First-principles data

Q: What does BEEF-vdW give for LaY₃In₂ (space group Pmc2₁) (remark: doubtful: it includes the strain energy of another functional's geometry)?
A: The formation enthalpy is -0.34 eV/atom.

Q: What does DFT-r2SCAN give for Nb₂Al₃ (space group Fdd2)?
A: The bulk modulus B_0 is 149 GPa.

Q: What does DFT-r2SCAN give for EuNi₂B₂C (space group I4/mmm)?
A: The B NQCC (absolute value) is 1.29 MHz, the highest NQR transition frequency for B is 0.646 MHz, the carbon electric field gradient (V_zz) is -2.08 ×10²¹ V/m² and the asymmetry parameter of the electric field gradient at C is 0.02.

Task: estimate the DFT-r2SCAN result for P₂Te₂O₉ (space group Cc) (evaluated at temperature T = 300 K).
Answer: 50% thermal conductivity accumulation frequency 43 1/cm and 90% thermal conductivity accumulation frequency 120 1/cm

Q: What does DFT-HSE06 give for a (112̄0)-oriented CdIn₄As₄S surface (space group R3m) (top layer CdIn₄As₄S, then CdIn₄As₄S, from the bulk band edges)?
A: The VBM depth below vacuum is 5.18 eV.

Task: estimate the r2SCAN+rVV10 result for Na2TeCl6 (space group R-3).
Answer: VB1–VB2 splitting 0.89 eV

Task: estimate the DFT-r2SCAN result for FePt₃ (space group Cmmm).
Answer: average Bader charge of Fe 0.90 e and average Bader charge of Pt -0.30 e

Task: estimate the DFT-r2SCAN result for Ni₁₂Sn₃Sb (space group P4/mmm).
Answer: imaginary part of the interband dielectric function at 0.5 eV 29, imaginary part of the interband dielectric function at 0.75 eV 59, imaginary part of the interband dielectric function at 1 eV 86, imaginary part of the interband dielectric function at 1.25 eV 60, imaginary part of the interband dielectric function at 1.5 eV 44 and imaginary part of the interband dielectric function at 2 eV 18

Q: What does DFT-PBEsol give for Be2CdPbSe4 (space group I-4)?
A: The elastic constant C44 is 16.44 GPa.

Task: estimate the optB88-vdW result for PbZn3Se4 (space group P-43m) (on the lattice of PbZn3S4) (remark: doubtful: the pseudopotential, basis or grid may have caused an error).
Answer: lowest zone-centre optic mode frequency (negative when imaginary) -167.4 1/cm

Task: estimate the r2SCAN+U+rVV10 result for Li2HgMnBr6 (space group R3).
Answer: hole effective mass in the ab plane 2.7 m0 and c-axis hole effective mass 1.9 m0

Q: What does DFT-r2SCAN give for CoPtFe₆ (space group P6̄m2) (remark: not the ground state)?
A: The cell volume per atom is 12.6 Å³ per atom.